Calculated properties

With r²SCAN, we obtain for BaMnCuP<sub>2</sub> (I-4m2) a cell volume V of 203.1 Å³, a number of formula units Z of 2 and a volume per atom of 20.31 Å³.
Calculations on La<sub>4</sub>Y<sub>4</sub>Sn<sub>3</sub>GeO<sub>2</sub> (Amm2) with r²SCAN yield a volume of the conventional unit cell of 737.8 Å³, a number of formula units Z of 2 and a volume per atom of 26.35 Å³.